Computed values

Sr3LaRhO6 (space group R-3c, no. 167) | r²SCAN | magnitude of C_Q(O): 5.44 MHz | highest nuclear quadrupole resonance frequency of oxygen: 1.61 MHz
Ba2TaMoO6 (space group Fm-3m) | r2SCAN+U | magnitude of C_Q(Ta): 10.7 MHz | highest nuclear quadrupole resonance frequency of tantalum: 2.30 MHz | V_zz at the Mo nucleus: -0.11 ×10²¹ V/m² | Mo-site field-gradient asymmetry parameter: 0.00 | magnitude of C_Q(Mo): 0.058 MHz | highest nuclear quadrupole resonance frequency of molybdenum: 0.018 MHz
Y4Ru2CuZn (space group R-3m, no. 166) | r²SCAN | magnitude of C_Q(Zn): 0.604 MHz | highest nuclear quadrupole resonance frequency of zinc: 0.181 MHz
SrAu2(SO4)4 (space group Fddd, no. 70) | r²SCAN | magnitude of C_Q(S): 7.96 MHz | highest nuclear quadrupole resonance frequency of sulfur: 4.35 MHz
Nb2RuB2 (space group Immm, no. 71) | r²SCAN | magnitude of C_Q(Ru): 123 MHz | highest nuclear quadrupole resonance frequency of ruthenium: 37.0 MHz | V_zz at the B nucleus: -0.22 ×10²¹ V/m² | B-site field-gradient asymmetry parameter: 0.29 | magnitude of C_Q(B): 0.212 MHz | highest nuclear quadrupole resonance frequency of boron: 0.108 MHz
YPS (space group Pnma, no. 62) | r²SCAN | magnitude of C_Q(S): 3.14 MHz | highest nuclear quadrupole resonance frequency of sulfur: 1.57 MHz
Au6InGe2 (space group C2/m) | r²SCAN | magnitude of C_Q(Ge): 19.1 MHz | highest nuclear quadrupole resonance frequency of germanium: 3.19 MHz
Sr2ZrVO6 (space group P-1, no. 2) | r2SCAN+U | magnitude of C_Q(Zr): 16.9 MHz | highest nuclear quadrupole resonance frequency of zirconium: 5.00 MHz | V_zz at the V nucleus: 5.78 ×10²¹ V/m² | V-site field-gradient asymmetry parameter: 0.16 | magnitude of C_Q(V): 7.27 MHz | highest nuclear quadrupole resonance frequency of vanadium: 1.55 MHz
Zr3Ni2IrAl3 (space group P-62m) | r²SCAN | magnitude of C_Q(Ni): 22.9 MHz | highest nuclear quadrupole resonance frequency of nickel: 11.5 MHz | V_zz at the Al nucleus: 0.21 ×10²¹ V/m² | Al-site field-gradient asymmetry parameter: 0.94 | magnitude of C_Q(Al): 0.745 MHz | highest nuclear quadrupole resonance frequency of aluminum: 0.199 MHz
LaAlV2O8 (space group P-3m1, no. 164) | r²SCAN | magnitude of C_Q(Al): 2.16 MHz | highest nuclear quadrupole resonance frequency of aluminum: 0.649 MHz | V_zz at the V nucleus: 2.63 ×10²¹ V/m² | V-site field-gradient asymmetry parameter: 0.00 | magnitude of C_Q(V): 3.30 MHz | highest nuclear quadrupole resonance frequency of vanadium: 0.708 MHz
La2Al2Se (space group R-3m) | r2SCAN+rVV10 | magnitude of C_Q(Al): 0.832 MHz | highest nuclear quadrupole resonance frequency of aluminum: 0.250 MHz | V_zz at the Se nucleus: -1.48 ×10²¹ V/m² | Se-site field-gradient asymmetry parameter: 0.00
Na2Bi2PaSe6 (space group C2/m, no. 12) | r2SCAN+rVV10 | magnitude of C_Q(Bi): 81.7 MHz | highest nuclear quadrupole resonance frequency of bismuth: 13.2 MHz
MgZrSb (space group P4/nmm, no. 129) | r²SCAN | magnitude of C_Q(Zr): 10.5 MHz | highest nuclear quadrupole resonance frequency of zirconium: 3.16 MHz | V_zz at the Sb nucleus: -8.13 ×10²¹ V/m² | Sb-site field-gradient asymmetry parameter: 0.00 | magnitude of C_Q(Sb): 107 MHz | highest nuclear quadrupole resonance frequency of antimony: 32.0 MHz
LiNiIrF6 (space group P4_2nm, no. 102) | r2SCAN+U | magnitude of C_Q(Ni): 3.44 MHz | highest nuclear quadrupole resonance frequency of nickel: 1.75 MHz
SrPd2Ge (space group R-3m, no. 166) | r²SCAN | magnitude of C_Q(Pd): 154 MHz | highest nuclear quadrupole resonance frequency of palladium: 46.3 MHz | V_zz at the Ge nucleus: 9.96 ×10²¹ V/m² | Ge-site field-gradient asymmetry parameter: 0.00 | magnitude of C_Q(Ge): 47.2 MHz | highest nuclear quadrupole resonance frequency of germanium: 7.87 MHz
Sc2MnAl3 (space group P63/mmc) | r²SCAN | magnitude of C_Q(Mn): 6.35 MHz | highest nuclear quadrupole resonance frequency of manganese: 1.90 MHz | V_zz at the Al nucleus: -1.58 ×10²¹ V/m² | Al-site field-gradient asymmetry parameter: 0.30 | magnitude of C_Q(Al): 5.59 MHz | highest nuclear quadrupole resonance frequency of aluminum: 1.65 MHz
C7H9NO (space group Pc, no. 7) | r2SCAN+rVV10 | magnitude of C_Q(N): 3.90 MHz | highest nuclear quadrupole resonance frequency of nitrogen: 3.20 MHz
FePS (space group Pmn2_1, no. 31) | r²SCAN | magnitude of C_Q(S): 13.2 MHz | highest nuclear quadrupole resonance frequency of sulfur: 6.60 MHz
VW6Cr (space group Cmmm) | r²SCAN | magnitude of C_Q(Cr): 1.69 MHz | highest nuclear quadrupole resonance frequency of chromium: 0.879 MHz
Ba3CaBi2O9 (space group P-3m1, no. 164) | r²SCAN | magnitude of C_Q(Bi): 130 MHz | highest nuclear quadrupole resonance frequency of bismuth: 21.6 MHz
Ba2LuInSe5 (space group Cmc2_1, no. 36) | r2SCAN+rVV10 | magnitude of C_Q(In): 191 MHz | highest nuclear quadrupole resonance frequency of indium: 30.0 MHz
NH4CrF4 (space group P4_2/mbc, no. 135) | r2SCAN+U+rVV10 | magnitude of C_Q(H): 0.198 MHz | highest nuclear quadrupole resonance frequency of hydrogen: 0.149 MHz | V_zz at the Cr nucleus: -4.18 ×10²¹ V/m² | Cr-site field-gradient asymmetry parameter: 0.03 | magnitude of C_Q(Cr): 15.2 MHz | highest nuclear quadrupole resonance frequency of chromium: 7.58 MHz
Cu2V2O7 (space group Fdd2) | r²SCAN | magnitude of C_Q(V): 5.26 MHz | highest nuclear quadrupole resonance frequency of vanadium: 1.09 MHz
Cs2UIBr5 (space group I4mm) | r2SCAN+U | magnitude of C_Q(I): 169 MHz | highest nuclear quadrupole resonance frequency of iodine: 50.7 MHz
ScHfPSe (space group R3m, no. 160) | r²SCAN | magnitude of C_Q(Hf): 12.4 MHz | highest nuclear quadrupole resonance frequency of hafnium: 2.66 MHz | V_zz at the P nucleus: 0.48 ×10²¹ V/m² | P-site field-gradient asymmetry parameter: 0.00 | V_zz at the Se nucleus: 3.19 ×10²¹ V/m² | Se-site field-gradient asymmetry parameter: 0.00
CaCuPu2O8 (space group Cmmm, no. 65) | r2SCAN+U | magnitude of C_Q(Cu): 94.7 MHz | highest nuclear quadrupole resonance frequency of copper: 47.6 MHz
Ba2Ni2Ir (space group R-3m, no. 166) | r2SCAN+rVV10 | magnitude of C_Q(Ni): 6.52 MHz | highest nuclear quadrupole resonance frequency of nickel: 3.26 MHz
SrGaN (space group P4/nmm, no. 129) | r²SCAN | magnitude of C_Q(Ga): 86.5 MHz | highest nuclear quadrupole resonance frequency of gallium: 43.3 MHz | V_zz at the N nucleus: 1.79 ×10²¹ V/m² | N-site field-gradient asymmetry parameter: 0.00 | magnitude of C_Q(N): 0.885 MHz | highest nuclear quadrupole resonance frequency of nitrogen: 0.664 MHz
strontium metaniobate (space group C2/m, no. 12) | r²SCAN | magnitude of C_Q(Nb): 27.6 MHz | highest nuclear quadrupole resonance frequency of niobium: 4.58 MHz
La2InSn9 (space group P4/mmm) | r²SCAN | magnitude of C_Q(In): 29.9 MHz | highest nuclear quadrupole resonance frequency of indium: 4.99 MHz
NbMoGe (space group Pnma, no. 62) | r²SCAN | magnitude of C_Q(Mo): 2.86 MHz | highest nuclear quadrupole resonance frequency of molybdenum: 0.850 MHz | V_zz at the Ge nucleus: -4.45 ×10²¹ V/m² | Ge-site field-gradient asymmetry parameter: 0.32 | magnitude of C_Q(Ge): 21.1 MHz | highest nuclear quadrupole resonance frequency of germanium: 3.49 MHz
cerium(IV) silicate (space group I4_1/amd, no. 141) | r²SCAN | magnitude of C_Q(O): 2.54 MHz | highest nuclear quadrupole resonance frequency of oxygen: 0.725 MHz